Calculated properties

KTlSeO$_3$ (space group No. 173) by r2SCAN => density 5.10 g/cm^3, energy relative to the most stable decomposition products 18 meV atom⁻¹, cohesive energy 3.55 eV/atom
CsZn(CO3)F (space group P3) by r2SCAN => density 3.96 g/cm^3, cohesive energy 4.71 eV/atom
Li$_4$Ni$_3$Cu$_2$Ge$_3$ (space group No. 156) by r2SCAN => density 6.44 g/cm^3, energy relative to the most stable decomposition products 56 meV atom⁻¹, cohesive energy 3.58 eV/atom, electronic density of states at the Fermi level N(E$_F$) 0.38 per eV per atom
Ni$_3$SnSiP (space group No. 36) by r2SCAN => density 7.16 g/cm^3, energy relative to the most stable decomposition products 33 meV atom⁻¹, cohesive energy 4.61 eV/atom, electronic density of states at the Fermi level N(E$_F$) 0.28 per eV per atom
LiGeI$_3$ (space group No. 44) by r2SCAN+rVV10 => density 4.76 g/cm^3, cohesive energy 2.71 eV/atom
LaNiIn4 (space group Cmcm) by r2SCAN => density 7.91 g/cm^3, energy relative to the most stable decomposition products -26 meV atom⁻¹, cohesive energy 3.52 eV/atom, electronic density of states at the Fermi level N(E$_F$) 0.37 per eV per atom
NiScO2 (space group R-3m) by r2SCAN+U => density 4.40 g/cm^3
Li$_2$O$_2$ (space group No. 14) by r2SCAN => density 2.22 g/cm^3, energy relative to the most stable decomposition products 22 meV atom⁻¹, cohesive energy 3.71 eV/atom [expt.: Li2O2 (P63/mmc): density 2.3 g/cm³]
CsTl(NO$_3$)$_2$ (space group No. 187) by r2SCAN => density 4.22 g/cm^3, energy relative to the most stable decomposition products 41 meV atom⁻¹, cohesive energy 3.73 eV/atom
TiTa2Os4IrB2 (space group P4/mbm) by PBE => density 17.14 g/cm^3, energy relative to the most stable decomposition products 40 meV atom⁻¹, cohesive energy 8.02 eV/atom, electronic density of states at the Fermi level N(E$_F$) 0.23 per eV per atom
BeTiSi (space group No. 194) by PBEsol => density 3.799 g/cm^3, avg. NN distance r$_{NN}$ 2.292 angstrom, lattice constant a 3.660 angstrom, unit-cell parameter c 6.403 angstrom, mean bond length between the Ti site and its 12 nearest neighbours 2.651 angstrom
TcO$_3$F (space group No. 36) by r2SCAN+rVV10 => density 3.67 g/cm^3, energy relative to the most stable decomposition products 13 meV atom⁻¹, cohesive energy 4.82 eV/atom